First-principles data

CuInNb4 [No. 97] / MACE-MPA-0 (machine-learned potential) / unit cell volume (Z = 2): 215.8 Å³
CrLiMnO4 [No. 74] / r2SCAN+U / unit cell volume: 275.0 Å³ / number of atoms in the cell: 28
AgGa2Mg6 [No. 189] / PET-OMat-S (machine-learned potential) / unit cell volume: 181.4 Å³ / number of formula units Z: 1
N3ScV2 [No. 71] / DFT (PBEsol) / unit cell volume: 110.5 Å³ / number of formula units Z: 2
α-Ti [P63/mmc] / PET-OMat-S (machine-learned potential) / unit cell volume: 34.66 Å³ / number of atoms in the cell: 2
Ta3ZrC4 [Pmmm] / r2SCAN meta-GGA / unit cell volume (Z = 1): 92.18 Å³
In4P6S18 [No. 14] / r2SCAN+rVV10 / unit cell volume: 1258 Å³ / number of atoms in the cell: 56
Ca2NiRuO6 [C2/m] / r2SCAN meta-GGA / unit cell volume: 220.2 Å³ / number of formula units Z: 2
CaSi6N8 [Imm2] / r2SCAN meta-GGA / unit cell volume (Z = 2): 351.0 Å³
AlNi2W [No. 123] / r2SCAN meta-GGA / unit cell volume (4 atoms): 49.38 Å³
rhombohedral Sb2Te3 [No. 166] / r2SCAN+D4 / unit cell volume (hexagonal axes): 496.6 Å³ / number of formula units Z: 3
Cd2Mg2O5Zn [No. 44] / r2SCAN+rVV10 / unit cell volume: 265.9 Å³ / number of formula units Z: 2
ordered Rb0.5Na0.5ScS2 [No. 187] / r2SCAN meta-GGA / unit cell volume (8 atoms): 178.3 Å³
Zr6CuSn [Fm-3m] / DFT (PBEsol) / unit cell volume (32 atoms): 651.2 Å³ / volume per atom: 20.35 Å³
Ge6In14PtS28 [No. 2] / r2SCANh / unit cell volume (49 atoms): 1135 Å³
Pb6S2SeTe3 [C2/m] / r2SCAN meta-GGA / unit cell volume (24 atoms): 744.8 Å³
Cs2H6KRu [No. 225] / MACE-MPA-0 (machine-learned potential) / unit cell volume (40 atoms): 679.9 Å³
Hf2TiIrO8 [Cmm2] / DFT (PBEsol) (remark: doubtful) / unit cell volume: 275.6 Å³ / number of formula units Z: 2
HgPSb [No. 156] / optB88-vdW / unit cell volume (3 atoms): 92.79 Å³
BaCdNaSb [No. 215] / DFT (PBEsol) / unit cell volume (Z = 4): 505.2 Å³
θ-Al2Cu [No. 140] / r2SCAN+rVV10 / unit cell volume (12 atoms): 171.8 Å³
K3BiZn2O6 [C2/m] / r2SCAN meta-GGA / unit cell volume (Z = 2): 328.1 Å³ / volume per atom: 13.67 Å³
BGa2InP4 [No. 38] / DFT (PBEsol) / unit cell volume: 305.1 Å³ / number of formula units Z: 2 / volume per atom: 19.07 Å³
K2O10PbSi4 [No. 2] / r2SCAN meta-GGA / unit cell volume (Z = 2): 519.5 Å³
Mg2CdIn2SiO8 [Cm] / rSCAN / unit cell volume: 333.2 Å³ / number of formula units Z: 2
ordered CaAuP0.5Sb0.5 [No. 156] / HSE06 hybrid DFT / unit cell volume (6 atoms): 140.2 Å³
Cu3MnNi2O6 [No. 164] / PBE+U / unit cell volume (Z = 1): 137.6 Å³ / volume per atom: 11.47 Å³
AlN2W [No. 187] / PET-OMAD-S (machine-learned potential) / unit cell volume (12 atoms): 113.9 Å³
rock-salt MgS / rSCAN / unit cell volume (8 atoms): 140.5 Å³
ordered Hf0.5Ti0.5O2 [No. 14] / r2SCAN meta-GGA / unit cell volume: 137.4 Å³ / number of atoms in the cell: 12 / volume per atom: 11.45 Å³
GaVC2 [P3m1] / SevenNet-l3i5 (machine-learned potential) / unit cell volume (8 atoms): 93.35 Å³ / volume per atom: 11.67 Å³
IrSi4Ti [No. 166] / DFT (PBEsol) / unit cell volume (hexagonal axes, 18 atoms): 279.5 Å³